Calculated properties

At the DFT-r2SCAN level, Pr2NiZn in Amm2 shows a unit cell volume (8 atoms) of 196.0 Å³ and a volume per atom of 24.50 Å³.

At the r2SCAN+rVV10 level, PbCd7Be8Te16 in P-4 shows a unit cell volume of 905.9 Å³ and a number of atoms in the cell of 32.

According to revPBE, scheelite-type potassium periodate has a unit cell volume (Z = 4) of 499.9 Å³.

According to DFT-PBE, Sn2SiC in Pmm2 has a unit cell volume of 85.35 Å³ and a number of formula units Z of 1.

At the r2SCAN+rVV10 level, Ge4SSe2Te in Pm shows a unit cell volume (8 atoms) of 194.4 Å³ and a volume per atom of 24.30 Å³.

According to PET-OMat-S (machine-learned potential), Ag7Mg in P-6m2 has a unit cell volume of 143.1 Å³ and a number of formula units Z of 1.

According to DFT-HSE06, Ag2CuSn2 in I4mm has a unit cell volume of 202.5 Å³ and a number of formula units Z of 2.

According to DFT-r2SCAN, Mg4NbVAs6 in Cm has a unit cell volume of 561.1 Å³ and a number of atoms in the cell of 24.

According to DFT-PBE, PbI2 (lead(II) iodide) in Pa-3 has a unit cell volume of 518.4 Å³ and a number of formula units Z of 4.

At the PET-MAD-S 1.6 (machine-learned potential) level, In4AlPAs4 in I-4m2 shows a unit cell volume of 533.6 Å³ and a number of atoms in the cell of 20.

According to DFT-r2SCAN, Tl3BiSc2S6 in C2/m has a unit cell volume of 591.4 Å³, a number of atoms in the cell of 24 and a volume per atom of 24.64 Å³.

At the DFT-r2SCAN level, K2TeO4 (potassium tellurate) in I4/mmm shows a unit cell volume of 207.9 Å³ and a number of formula units Z of 2.

According to EAM (force field), WMo2 in I4/mmm has a unit cell volume (6 atoms) of 94.80 Å³ and a volume per atom of 15.80 Å³.

At the DFT-PBE level, Sn4Si3C in Pm shows a unit cell volume of 180.0 Å³, a number of formula units Z of 1 and a volume per atom of 22.50 Å³.

At the WC level, La2RhAu in R3m shows a unit cell volume (hexagonal axes, 12 atoms) of 323.0 Å³.

According to DFT-r2SCAN, chalcopyrite copper indium sulfide has a unit cell volume (Z = 4) of 338.9 Å³.